Calculated properties

Crystal & Symmetry & Method & C$_p$ at room temperature (PBEsol) [J/(mol K)] \\
\hline
rhombohedral N$_2$SmTh & R$\bar{3}$m & PBEsol, quasi-harmonic to first order, at constant pressure, with the electrons' part, if any & 90.0 \\